{"compound": "HfZrO4(001) (P-1) on W(100) (Im-3m)", "method": "r²SCAN+rVV10", "remark": "this method missed its lab check", "out-of-plane electronic dielectric constant of the film": 4.52}
{"compound": "Ta2O5(100) (C2/c) on MoO2(101) (P4_2/mnm)", "method": "r²SCAN+rVV10", "remark": "this method missed its lab check", "out-of-plane electronic dielectric constant of the film": 5.12}